Computed values

formula & symmetry & method & result \\
\hline
AlGaPd₄La₂ & P-3m1, No. 164 & r2SCAN & calculated electronic band gap 0.00 eV \\
VIn₂Cl₂F₂ & C2/m, No. 12 & r2SCAN+U+rVV10 & d_NN(V–F) 2.08 Å; d_NN(In–F) 2.45 Å; d_NN(V–Cl) 2.49 Å \\
Pb₃SrS₄ & R-3m, No. 166 & r2SCAN+rVV10 & B_0 59 GPa \\
Ag₂CuPd₃O₆ & P2/m, No. 10 & PBEsol & volume per atom 12.7 Å³ per atom \\